SCAN+rVV10 predicts that Rh(Zr) (6-fold site) in hexagonal OZr [No. 189] (1/18 substitution) (remark: doubtful: it includes the strain energy of another functional's geometry) has a ΔE_sub of 5.33 eV.